We ran r2SCAN+rVV10 on a (102) slab of alpha-Bi4P6Se18 and found that its surface energy per unit area is 0.32 J/m^2.
When a (110) slab of BGO (Bi4Ge3O12) (outermost layer O, subsurface half a plane of Bi, O and Ge) is calculated with r²SCAN, the surface energy per unit area is 0.78 J/m^2.
When a (30-31) slab of hexagonal MgCsBr3 (No. 194) is calculated with r2SCAN+rVV10, the surface energy per unit area is 0.25 J/m^2.
When the (10-2) surface of InAlCl4 (P21/c) is calculated with r²SCAN (remark: perhaps lowered by a distortion), the surface energy per unit area is 0.06 J/m^2.
We ran r²SCAN on a (213) slab of tetragonal Cu2AgPS4 (No. 82) and found that its surface energy per unit area is 0.38 J/m^2.
We ran r²SCAN on a (101) slab of tetragonal RuNb (outermost layer RuNb, subsurface RuNb) and found that its surface energy per unit area is 2.00 J/m^2.
We ran r²SCAN on a (100) slab of alpha-BaZrP2O8 (No. 12) (outermost layer O, subsurface O and P) and found that its surface energy per unit area is 0.99 J/m^2.
When a (110) slab of orthorhombic GaIrGe2 (No. 63) (10.7 Å thick film) is calculated with OFR2 (remark: doubtful: it includes the strain energy of another functional's geometry), the surface energy per unit area is 1.26 J/m^2.
When the (107) surface of BiOS (I4/mmm) is calculated with r2SCAN+D4 (remark: may be polar), the surface energy per unit area is 0.65 J/m^2.
We ran r2SCAN+rVV10 on a (211) slab of tetragonal In2SiPo (No. 122) and found that its surface energy per unit area is 0.63 J/m^2.
We ran r²SCAN on a (001) slab of monoclinic FeMnB (No. 12) and found that its surface energy per unit area is 2.33 J/m^2.
When the (213) surface of TlCu2O4 (I41/a) is calculated with r2SCAN+U+rVV10, the surface energy per unit area is 1.43 J/m^2.